Calculated properties

Calculations on Sn2SbI (P3m1, no. 156) with SCAN yield a unit cell volume (Z = 1) of 151.3 Å³.
With rVV10, we obtain for Hg3Sb2I2 (P-1, no. 2) (remark: doubtful: it relaxed to a cell whose proportions differ from the given one's by over 8%) a volume of the conventional unit cell of 260.9 Å³ and a number of formula units Z of 1.
Calculations on MgPb (R-3m) with PET-OMAD-S (machine-learned potential) yield a unit cell volume (hexagonal axes) of 152.9 Å³ and a number of atoms in the cell of 6.
With r2SCAN+rVV10, we obtain for Cm2CCl2 (P-3m1) a unit cell volume (5 atoms) of 114.9 Å³.
Calculations on Hf4TiVN4 (Cm, no. 8) with r2SCAN yield a unit cell volume (20 atoms) of 255.0 Å³.
With r2SCAN, we obtain for V2Pd8Au (C2/m, no. 12) a unit-cell volume of 328.0 Å³ and a number of formula units Z of 2.
Calculations on Li8PbGeO8 (Amm2) with PBE yield a conventional cell volume of 381.9 Å³, a number of atoms in the cell of 36 and a volume per atom of 10.61 Å³.
With r2SCAN, we obtain for YbNiH2 (P4/mmm, no. 123) a volume of the conventional unit cell (Z = 1) of 40.68 Å³.
With PBEsol, we obtain for Pd2SeO (Fmmm, no. 69) a volume of the conventional unit cell (Z = 8) of 522.8 Å³ and a volume per atom of 16.34 Å³.
With LDA, we obtain for Y4AsO4Cl (P2/m, no. 10) a unit cell volume of 162.5 Å³ and a number of formula units Z of 1.
With r2SCANh+SOC, we obtain for ordered Cd0.2Zn0.8Se0.8Te0.2 (Cm, no. 8) a unit-cell volume of 498.7 Å³, a number of atoms in the cell of 20 and a volume per atom of 24.93 Å³.
With r2SCAN+SOC, we obtain for yttrium platinum antimonide (YPtSb) (F-43m, no. 216) a unit-cell volume of 284.8 Å³ and a number of atoms in the cell of 12.
Calculations on ScCoPdIn (F-43m) with optB88-vdW yield a unit-cell volume of 263.4 Å³ and a number of atoms in the cell of 16.
With r2SCAN+D3(BJ), we obtain for hexagonal close-packed argon (remark: doubtful: two programs disagree under rVV10) a cell volume V (2 atoms) of 74.30 Å³ and a volume per atom of 37.15 Å³.
With PBE, we obtain for hcp Sr (P63/mmc) a cell volume of 110.7 Å³ and a number of atoms in the cell of 2.
With HSE06, we obtain for Ac4Cu3AgO4SeS3 (Cm, no. 8) a cell volume V (Z = 2) of 608.8 Å³.